Simulation summary

## Cu3Au-type Ir₃Ti
PBEsol results
cell volume V (Z = 1): 56.32 Å³

## zinc-blende GaP [F-43m]
r2SCAN results
cell volume V (Z = 4): 162.1 Å³

## Os₂RuZr₆ [#139]
revTPSS results
cell volume V (18 atoms): 337.5 Å³

## Cu₃TaPo₄ [#215]
r2SCAN results
cell volume V (Z = 1): 226.5 Å³